Calculated properties

Within DFT-LDA, TiMnRhCo (space group F-43m) is found to have a magnetic moment per formula unit of 4.79 μB. Within DFT (r2SCAN), Cs₃K₂OsO₆ (space group C2/m, #12) is found to have a total spin moment per formula unit of 1.00 μB. Within r²SCAN+D4, LiTiTe2 (space group P-3m1) is found to have a net magnetic moment of 1.0 μB per formula unit. Ni₁₃Ir₃ (space group Amm2, #38) was studied in DFT (r2SCAN), where its total spin moment equals 12.10 μB per formula unit. Within DFT (r2SCAN), Rb₂ZnSiTe₄ (space group I4̄2m, #121) is found to have a net magnetic moment of 0.00 μB/formula unit. Ta₁₇Se₄S₃ (space group Pm, #6) was studied in DFT (r2SCAN), where its total spin moment equals 0.00 μB/formula unit. Within DFT (r2SCAN), YMn₂Pd₉ (space group P4/mmm, #123) is found to have a magnetic moment per formula unit of 0.00 μB. PbBi₂O₄Br₂ (space group I4/mmm, #139) was studied in r²SCANh, where its total magnetic moment per formula unit equals 0.00 μB. CoCu (space group Cmmm, #65) was studied in DFT (PBE) (remark: doubtful: the run may have ended in a false, metastable or unconverged electronic or spin state), where its total magnetic moment equals 0.00 μB/formula unit. stannite Cu₂HgGeS₄ (space group I4̄2m, #121) was studied in r²SCANh, where its total magnetic moment equals 0.00 μB/formula unit. CrTaS₄ (space group P2/m, #10) was studied in r²SCAN+rVV10, where its total spin moment equals 0.00 μB/formula unit. KNa(IO3)2 (space group P21) was studied in DFT (r2SCAN), where its total magnetic moment equals 0.00 μB/formula unit. brucite-type H₂FeO₂ was studied in hybrid DFT (HSE06) (remark: other calculations of this phase find no net moment), where its magnetic moment equals 4.0 μB/formula unit. Within DFT (r2SCAN), Ti3Fe3BeGe2 (space group P-62m) is found to have a magnetic moment of 0.00 μB per formula unit. Within DFT (r2SCAN), DyMn₆Ge₆ (space group P6/mmm, #191) (remark: 4f moments left out) is found to have a total spin moment of 0.00 μB per formula unit. Within DFT (r2SCAN), Na₅Fe₃O₈ (space group P4₃2₁2, #96) is found to have a magnetic moment of 0.00 μB per formula unit. Mn₅Ag₃Al₅ (space group R3m, #160) was studied in DFT (PBE) (remark: another spin order may be lower), where its total magnetic moment per formula unit equals 6.94 μB. Within DFT (r2SCAN), Mn₅Fe₃Co₄Sn₂Si₂ (space group I4̄2m, #121) (remark: another spin order may be lower) is found to have a magnetic moment of 27.27 μB/formula unit. K4Sr(CN2)3 (space group Im-3m) was studied in r²SCAN+rVV10, where its total spin moment equals 0.00 μB/formula unit. Cu₂FeGeS₄ (space group I4̄, #82) was studied in DFT (r2SCAN), where its magnetic moment equals 0.00 μB/formula unit. Within DFT (r2SCAN), Fe8N (space group I4/mmm) is found to have a magnetic moment of 21.05 μB/formula unit. Li₆VCl₈ Suzuki phase was studied in r²SCAN+U, where its net magnetic moment equals 0.00 μB/formula unit. Ba2P2O7 (space group Pnma) was studied in DFT (r2SCAN), where its magnetic moment per formula unit equals 0.00 μB. SrCaAl2Si2N6 (space group P1) was studied in HSE06+D3, where its magnetic moment per formula unit equals 0.00 μB. Within DFT (r2SCAN), Sc₄Zr₅ (space group R3̄m, #166) is found to have a total magnetic moment of 0.00 μB per formula unit. Tb₄YN₃ (space group P6₃/mmc, #194) was studied in DFT (r2SCAN) (remark: 4f moments left out), where its magnetic moment per formula unit equals 0.00 μB. MnNiSeTe (space group P3m1) was studied in HSE03 (remark: doubtful; another spin order may be lower), where its magnetic moment equals 3.0 μB per formula unit. La₃Ni₂Cu₃ (space group Cmcm, #63) was studied in BEEF-vdW, where its magnetic moment equals 0.00 μB/formula unit. CePO4 (space group P21/c) was studied in LAK, where its total spin moment equals 1.00 μB per formula unit. Within r²SCAN+rVV10, TlIn₃Te₂ (space group P3m1, #156) is found to have a total spin moment per formula unit of 0.00 μB. Co₂Os₂O₇ (space group Fd3̄m, #227) was studied in DFT (r2SCAN) (remark: another spin order may be lower), where its net magnetic moment equals 3.05 μB per formula unit. Within DFT (r2SCAN), NdBO3 (space group P21/m) (remark: 4f moments left out) is found to have a magnetic moment of 0.00 μB/formula unit.